Calculated properties

With r²SCAN, we obtain for Ga4RuNi2Ca in R-3m a DOS at the Fermi level of 0.47 per eV per atom.
Calculations on Rh2GeAs in Pmn21 with r²SCAN yield a DOS at the Fermi level of 0.16 per eV per atom.
With r²SCAN, we obtain for Sc12FeIn3 in Cmmm a DOS at the Fermi level of 0.67 per eV per atom.
Calculations on Pt2PuGeH in Cmcm with r²SCAN yield a DOS at the Fermi level of 0.42 per eV per atom.
Calculations on Ga5MnV in Cmmm with r²SCAN yield a DOS at the Fermi level of 0.25 per eV per atom.
Calculations on CeCm4O10 in I4/mmm with r²SCAN yield a DOS at the Fermi level of 0.47 per eV per atom.
With r²SCAN, we obtain for InNb4Ti in Cmmm a DOS at the Fermi level of 0.74 per eV per atom.
With r²SCAN, we obtain for Sr3InGaSi2 in Imm2 a DOS at the Fermi level of 0.27 per eV per atom.
With r²SCAN, we obtain for Sn2Ag in I4/mmm a DOS at the Fermi level of 0.39 per eV per atom.
With r²SCAN, we obtain for Sn6AgBa2 in P-3m1 a DOS at the Fermi level of 0.40 per eV per atom.
Calculations on InLa in Cmcm with r²SCAN yield a DOS at the Fermi level of 0.86 per eV per atom.
Calculations on IrRuZrHf in F-43m with r²SCAN yield a DOS at the Fermi level of 0.53 per eV per atom.
Calculations on RhRuSi2 in Cm with r²SCAN yield a DOS at the Fermi level of 0.29 per eV per atom.
Calculations on PtU in Cmcm with r²SCAN yield a DOS at the Fermi level of 1.18 per eV per atom.
With r²SCAN, we obtain for Au5IrMg6 in Cmmm a DOS at the Fermi level of 0.31 per eV per atom.
With r²SCAN, we obtain for AuAg3Pd4 in I4/mmm a DOS at the Fermi level of 0.42 per eV per atom.
Calculations on Zn11Yb3 in Immm with r²SCAN yield a DOS at the Fermi level of 0.56 per eV per atom.
With r²SCAN, we obtain for LaBaGe in Cmcm a DOS at the Fermi level of 0.095 per eV per atom.
Calculations on Zn2MoTi3 in P4/mmm with r²SCAN yield a DOS at the Fermi level of 0.81 per eV per atom.
Calculations on HfTi3N4 in Cmmm with r²SCAN yield a DOS at the Fermi level of 0.41 per eV per atom.
With r²SCAN+rVV10, we obtain for SnTe2 in Pbca a DOS at the Fermi level of 0.17 per eV per atom.
Calculations on YScS2 in R3m with r²SCAN yield a DOS at the Fermi level of 0.20 per eV per atom.
Calculations on SrPd3In2 in P6/mmm with r²SCAN yield a DOS at the Fermi level of 0.22 per eV per atom.
Calculations on NpB2 in P6/mmm with r²SCAN yield a DOS at the Fermi level of 0.59 per eV per atom.